Simulation summary

Formula & Space group & Theory & Hole effective mass along the b axis [m_0] & Hole mass parallel to the c-axis [m_0] & Effective mass of holes in the a direction [m_0] \\
\hline
PuTaN$_3$ & Pnma & r2SCAN & 0.34 & 0.60 & 0.95 \\